At the PET-OMat-S (machine-learned potential) level, FeNiPdPt [Pmmm] shows a unit cell volume (Z = 1) of 54.36 Å³ and a volume per atom of 13.59 Å³. According to r²SCAN+U, FO$_{15}$V$_{8}$ [Pmm2] has a unit cell volume (24 atoms) of 239.5 Å³ and a volume per atom of 9.980 Å³. According to r2SCAN, Mg$_{3}$O$_{5}$Si [R-3] has a unit cell volume (hexagonal axes, 54 atoms) of 657.2 Å³. According to r2SCAN, PbHgTc2O8 [R-3m] has a unit cell volume (hexagonal axes) of 702.0 Å³ and a number of atoms in the cell of 36.